First-principles data

## orthorhombic Sr4FeO5 (Pmmm), double counting: following, kelvin: 1200
PBEsol+DMFT at 1200 K, paramagnetic results
DMFT gap in the paramagnetic phase: 1.3 eV
largest dynamically screened local magnetic moment along a single axis in the paramagnetic phase (DMFT): 3.8 μ_B
maximum instantaneous local moment along a single axis (DMFT): 3.83 μ_B

## monoclinic NaMg4AlP4 (C2/m), gap: HSE06, wavelength: 589, thickness: 500
r²SCAN with independent particles and HSE06's gap results
spread in the absorption edge across light polarizations: 0.22 eV
abs. coeff. (589 nm): 0.02 per μm
maximum theoretical power conversion efficiency (PCE) of a solar absorber layer 500 nm thick: 5.5 %
electronic contribution to the relative permittivity at the independent-particle level: 7.30

## hexagonal PbHgSeTe (P6_3mc), +2.4% biaxial strain in the (0001) plane
PBE+D3(BJ) results
theoretical min. direct gap: 0.482 eV

## rhombohedral La2GeCl2 (R-3m)
r²SCAN+rVV10 results
density ρ: 4.57 g/cm3
E_compound − E_competing phases: 18 meV atom⁻¹
cohesive energy: 5.03 eV atom⁻¹

## monoclinic sodium metathioantimonite
r²SCAN, of the electrons alone, at long wavelengths results
refractive index: 2.620
Δn: 0.583

## HgInAlTe4 (I-4)
r²SCAN results
density ρ: 5.88 g/cm3
E_compound − E_competing phases: -2 meV atom⁻¹
cohesive energy: 2.67 eV atom⁻¹

## TiTcH (P4/mmm)
r²SCAN results
cell volume per atom: 10.9 Å³/atom

## tetragonal ThPtAu (I4/mmm)
phonons alone in PBEsol, at 300 K results
electron MFP at 300 K: 11.6 nm